Calculated properties

formula	symmetry	system	theory	remark	result
monoclinic NaGeTaO5	C2/c, no. 15	holes in the valence band	HSE06+SOC	The holes are so heavy that they may hop rather than move in bands, which the calculation assumes	thermopower S with 1e+18 carriers/cm³ at 300 K 756 μV K⁻¹; thermopower S with 1e+19 carriers/cm³ at 300 K 557 μV K⁻¹; thermopower S with 1e+20 carriers/cm³ at 300 K 359 μV K⁻¹; thermopower S with 1e+21 carriers/cm³ at 300 K 166 μV K⁻¹
rhombohedral TaBi2NaO6	R3, no. 146	under biaxial strain of +3% in the (10-10) plane, other dimensions fixed	PBEsol	without LO-TO splitting	highest phonon wavenumber at q = 0 (without LO–TO splitting) 696 1/cm
triclinic C13H13ClCuN2O3	P-1, no. 2	-	r2SCAN+rVV10	-	volume per atom 9.8 Å³ per atom
Pt0.857Mo0.143S2	P-3m1, no. 164	random solid solution	r2SCAN+rVV10	-	ΔE_mix 31.8 meV atom⁻¹; ΔH_mix/[x(1 − x)] 0.779 eV per shared site; net magnetic spin moment μ_spin 0.06 Bohr magnetons per atom; ρ 7.13 g/cm^3; unit-cell volume increase over the Vegard value 2.2 %
monoclinic PtLa2CaO6	P21/c, no. 14	-	r2SCAN+SOC	-	Eg (r2SCAN+SOC) 2.65 eV
Fr3K2AgP2	R-3m	-	PET-MAD-S 1.6 (machine-learned potential)	-	bulk modulus 22 GPa
NbCrPt2	P4/mmm	-	r²SCAN	-	Nb quadrupolar asymmetry parameter ηQ 0.00; EFG Vzz (Cr) 0.97 ×10²¹ V/m²; Cr quadrupolar asymmetry parameter ηQ 0.00
tetragonal Pd2ZrMgSb2	I-42d, no. 122	-	r²SCAN	-	elastic tensor component C11 159 GPa; elastic tensor component C12 84.8 GPa; elastic tensor component C13 82.0 GPa; elastic tensor component C33 157 GPa; elastic tensor component C44 58.2 GPa; elastic tensor component C66 53.6 GPa
orthorhombic Pb2Cd3Se5	Imm2, no. 44	-	PET-OMAD-S (machine-learned potential)	-	volume per atom 31.5 Å³ per atom
orthorhombic cesium thiocyanate	Pnma, no. 62	-	r2SCAN and r2SCAN+rVV10	-	highest polar longitudinal optical phonon frequency 2112 1/cm
tetragonal NiMg7O8	P4/mmm, no. 123	-	r2SCAN+U	-	one-dimensional rms displacement of Mg atoms at 298 K 0.063 angstrom; one-dimensional rms displacement of Ni atoms at 298 K 0.058 angstrom; one-dimensional rms displacement of O atoms at 298 K 0.063 angstrom
GeSi5C6	P3m1	-	PBEsol	without LO-TO splitting	highest phonon wavenumber at q = 0 (without LO–TO splitting) 922 1/cm
pyrochlore Ca2Ta2O7(100)/tetragonal ZrO2(001) stack	-	-	r2SCAN+rVV10 with HSE06 band edges	-	VBO (Ca2Ta2O7 relative to ZrO2) 3.01 eV; CBO (Ca2Ta2O7 relative to ZrO2) 1.03 eV
orthorhombic Mo2TlO2Cl7	Pmmn, no. 59	-	r2SCAN+U+rVV10	-	ΔE_hull 34 meV atom⁻¹; ρ 3.89 g/cm^3; E_form (SOC) -1.242 eV per atom
trigonal B2O3(01-11)/cubic CdSe(110) stack	-	-	r2SCAN+rVV10 with HSE06 band edges	-	VBO (B2O3 relative to CdSe) -3.69 eV; CBO (B2O3 relative to CdSe) 3.43 eV
rhombohedral YInB2O6	R-3, no. 148	temp. 300 K	r²SCAN	-	frequency at 50% cumulative lattice thermal conductivity for 100 nm grains 102 1/cm; frequency at 90% cumulative lattice thermal conductivity for 100 nm grains 199 1/cm
monoclinic Ru4La7C9	C2/m, no. 12	-	r²SCAN	-	plasma frequency ωp 1.31 eV; rms band velocity at the Fermi level 1.71 ×10⁵ m/s; ρ·λ 53.0 ×10⁻¹⁶ Ω m²; ωp,min 1.19 eV; plasma frequency along the direction where it is highest 1.39 eV; resistivity scaling figure of merit ρλ for the best axis 47.8 ×10⁻¹⁶ Ω m²
rhombohedral MgSe2	R-3m, no. 166	-	HSE06	-	computed minimum direct energy gap 0.962 eV
cubic MgRa2TeO6	Fm-3m, no. 225	-	r²SCAN	-	number of electrons in occupied 5s states per Te atom 0.7; barycentre of the filled part of the Te 5s band referenced to the valence band edge Ev -9.21 eV; number of electrons in occupied 5p states per Te atom 1.3; barycentre of the filled part of the Te 5p band referenced to the valence band edge Ev -4.92 eV; number of electrons in occupied 2p states per O atom 5.3; barycentre of the filled part of the O 2p band referenced to the valence band edge Ev -1.77 eV
MgHg2Te3	Cmc21	-	r2SCAN and r2SCAN+rVV10	-	max. EO coefficient rij 13.3 pm/V; maximum n³r 352 pm/V; maximum n³r/ε with ε along the applied field 23.4 pm/V
monoclinic W3La2Si4	P21/c, no. 14	-	r²SCAN	-	number of electrons in occupied 3p states per Si atom 2.8; occupied Si 3p band centre relative to EF -3.53 eV
Si/GeSn (Sn fraction 0.125) on a (001) Si0.59Ge0.41 substrate	-	-	HSE06+SOC	-	CBO (Ge0.875Sn0.125 relative to Si) 0.504 eV; VBO (Si relative to Ge0.875Sn0.125) -1.09 eV; computed band gap of Si 0.854 eV
monoclinic ZnKCsCl4	P21/m, no. 11	-	r2SCAN+rVV10	-	EFG Vzz (Cs) 3.26 ×10²¹ V/m²; Cs quadrupolar asymmetry parameter ηQ 0.40; absolute value of eQV_zz/h at the cesium nucleus 0.270 MHz; highest pure quadrupole resonance frequency of cesium 0.057 MHz; EFG Vzz (K) 1.25 ×10²¹ V/m²; K quadrupolar asymmetry parameter ηQ 0.95
K3B6O10Br	R3m	-	r²SCAN	-	bulk modulus 58 GPa